Simulation summary

At the DFT (r2SCAN) level, Zr4Ru2Rh (R-3m) shows an absorption of a small sphere in water (400 to 700 nm) of 13 μm²/μm³ and an absorption of a small sphere in water (700 to 1350 nm) of 5.2 μm²/μm³. At the r2SCAN+rVV10 level, BaSb2As (C2/m) shows an absorption of a small sphere in water (400 to 700 nm) of 10 μm²/μm³ and an absorption of a small sphere in water (700 to 1350 nm) of 2.8 μm²/μm³. At the DFT (r2SCAN) level, HfZr4Co5 (P4/mmm) shows an absorption of a small sphere in water (400 to 700 nm) of 11 μm²/μm³ and an absorption of a small sphere in water (700 to 1350 nm) of 7.6 μm²/μm³. At the DFT (r2SCAN) level, cubic perovskite LiEuH3 shows an absorption of a small sphere in water (400 to 700 nm) of 8.0 μm²/μm³ and an absorption of a small sphere in water (700 to 1350 nm) of 6.6 μm²/μm³. At the DFT (r2SCAN) level, VWN (P4/nmm) shows an absorption of a small sphere in water (400 to 700 nm) of 10 μm²/μm³ and an absorption of a small sphere in water (700 to 1350 nm) of 5.0 μm²/μm³. According to DFT (r2SCAN), Zr2Fe5B4 (Fmmm) has an absorption of a small sphere in water (400 to 700 nm) of 14 μm²/μm³ and an absorption of a small sphere in water (700 to 1350 nm) of 5.1 μm²/μm³. At the r2SCAN+rVV10 level, Y3SnSe2 (Immm) shows an absorption of a small sphere in water (400 to 700 nm) of 16 μm²/μm³ and an absorption of a small sphere in water (700 to 1350 nm) of 12 μm²/μm³. At the DFT (r2SCAN) level, SrPdTl2 (Cmcm) shows an absorption of a small sphere in water (400 to 700 nm) of 20 μm²/μm³ and an absorption of a small sphere in water (700 to 1350 nm) of 5.8 μm²/μm³. According to DFT (r2SCAN), CaLaNi2Sb2 (P63/mmc) has an absorption of a small sphere in water (400 to 700 nm) of 20 μm²/μm³ and an absorption of a small sphere in water (700 to 1350 nm) of 8.2 μm²/μm³. At the DFT (r2SCAN) level, La2RuZn16 (R3m) shows an absorption of a small sphere in water (400 to 700 nm) of 15 μm²/μm³ and an absorption of a small sphere in water (700 to 1350 nm) of 3.9 μm²/μm³. According to DFT (r2SCAN), Ba2GaSn3 (Cm) has an absorption of a small sphere in water (400 to 700 nm) of 11 μm²/μm³ and an absorption of a small sphere in water (700 to 1350 nm) of 4.8 μm²/μm³. At the DFT (r2SCAN) level, Ca2CoAgN (P4/mmm) shows an absorption of a small sphere in water (400 to 700 nm) of 22 μm²/μm³ and an absorption of a small sphere in water (700 to 1350 nm) of 9.7 μm²/μm³.